| Compound | Space group | Functional | Bulk elastic modulus [GPa] |
|---|---|---|---|
| AlMoMnW | F-43m | DFT (PBEsol) | 218 |
| C15H12F2O2 | P-1 | r2SCAN+rVV10 | 13 |
| SnAs | P63/mmc | DFT (PBEsol) | 70 |
| NiY6Br10 | P-1 | r2SCAN+rVV10 | 24 |